CuScS2 (space group P3m1) | HSE06 | cell volume V (4 atoms): 73.68 Å³ | volume per atom: 18.42 Å³
Te2BiAsCl2 (space group Cm) | PET-MAD-S 1.6+D3(BJ) (machine-learned potential) | conventional cell volume (Z = 4): 727.5 Å³
ZnInGaTe3S (space group P1) | PBEsol | cell volume: 201.8 Å³ | number of atoms in the cell: 7
Zn2NBr (space group I-42d) | HSE06 | unit-cell volume: 287.2 Å³ | number of formula units Z: 4
KNaCd2As2 (space group P4mm) | PBEsol | unit cell volume (6 atoms): 151.5 Å³
Ti4CrMnInSb (space group Pmm2) | r2SCAN | unit cell volume: 137.9 Å³ | number of atoms in the cell: 8
Cr2Ni3AuPd2 (space group Fmmm) | r2SCAN | cell volume V: 428.7 Å³ | number of formula units Z: 4
Mg4ScAg5 (space group P4/mmm) | r2SCAN | volume of the unit cell (Z = 1): 183.7 Å³
Y4Co3Zn (space group Pmm2) | r2SCAN (remark: doubtful: it relaxed to a cell whose proportions differ from the given one's by over 8%) | unit-cell volume: 173.5 Å³ | number of formula units Z: 1
KNiSbO4 (space group Cm) | r2SCAN+U | unit cell volume (14 atoms): 202.2 Å³ | volume per atom: 14.44 Å³
magnesium aluminate spinel (space group Fd-3m) | optB88-vdW | unit cell volume: 539.3 Å³ | number of atoms in the cell: 56
TaFeTe2 (space group P3m1) | r2SCAN+rVV10 | cell volume V: 97.55 Å³ | number of atoms in the cell: 4